Crystal & Symmetry & Case & Functional & Remark & Substitution energy E_sub [eV] \\
\hline
trigonal C₅Mo₄SiW₂ & P3m1, #156 & point defect Ga_Si, 1 in 4 & rev-vdW-DF2 & doubtful: it includes the strain energy of another functional's geometry & 0.1 \\
Pd5InSe & P4/mmm & Te substituting for Se, 1 in 4 & HSE06 hybrid DFT & doubtful: it includes the strain energy of another functional's geometry & -0.3 \\
Hf3ZrO8 & Pm & F substituting for O (site 2 of 8), 1 in 16 & HSE06 hybrid DFT & doubtful: it includes the strain energy of another functional's geometry & 1.5 \\
TaNbC2 & P-3m1 & Cl substituting for C (next to 4 Nb and 1 Ta), 1 in 16 & TPSS & doubtful: it includes the strain energy of another functional's geometry & 3.0 \\